Computed values

Bi2 Ge1 Se2 Te2 in No. 119 by DFT (PBE) => cell volume (14 atoms) 445.2 Å³, volume per atom 31.80 Å³
Sr2Ag6In in P-3m1 by PET-MAD-S 1.6 (machine-learned potential) => unit cell volume 208.8 Å³, number of atoms in the cell 9
Ir2 O6 Si1 in No. 113 by r2SCAN meta-GGA => unit cell volume (72 atoms) 700.6 Å³
Ge1 O1 Pb3 in No. 74 by DFT (PBEsol) => conventional cell volume (20 atoms) 472.6 Å³